Calculated properties

orthorhombic Ag2Au3Zn3 (Immm) | r2SCAN | bare Drude plasma energy: 8.20 eV | lowest unscreened intraband plasma energy over electric-field directions: 7.67 eV | Q_LSP (−ε′/ε″) at 633 nm: 1.9 | solar-weighted absorptance of an optically thick sample: 17 % | fraction of daylight transmitted by a 10-nm-thick film: 35 % | energy width ΔE of the hyperbolic window: 0.00 eV
rhombohedral La2Ni3Ru (R-3m) | r2SCAN | bare Drude plasma energy: 3.25 eV | lowest unscreened intraband plasma energy over electric-field directions: 3.09 eV | ħω of the lowest plasmon: 10.10 eV | Q_LSP (−ε′/ε″) at 633 nm: 0.13 | solar-weighted absorptance of an optically thick sample: 39 % | fraction of daylight transmitted by a 10-nm-thick film: 20 %
Ca6PdAg (I4/mmm) | r2SCAN | bare Drude plasma energy: 3.75 eV | lowest unscreened intraband plasma energy over electric-field directions: 3.69 eV | ħω of the lowest plasmon: 3.98 eV | width of the transparent window on the high-energy side of the plasmon: 0.00 eV | Q_LSP (−ε′/ε″) at 633 nm: 1.9 | solar-weighted absorptance of an optically thick sample: 27 %
tetragonal La2Cu3AgAs4 (P-4m2) | r2SCAN | bare Drude plasma energy: 3.94 eV | lowest unscreened intraband plasma energy over electric-field directions: 0.89 eV | ħω of the lowest plasmon: 14.10 eV | solar-weighted absorptance of an optically thick sample: 48 % | fraction of daylight transmitted by a 10-nm-thick film: 22 % | energy width ΔE of the hyperbolic window: 0.55 eV